* AgSn₂GeTe₄ (P2/m): r2SCAN+rVV10 cell volume 223.6 Å³, number of formula units Z 1, volume per atom 27.95 Å³
* RhPtZnSn (Pmmm): DFT-PBEsol cell volume (Z = 1) 61.34 Å³